According to r²SCAN+rVV10, NaAgIn4Pb [P4/nmm] has an atomic volume of 25 Å³/atom.
According to DFT (r2SCAN), orthorhombic C2NZr3 [Immm] has an atomic volume of 13 Å³/atom.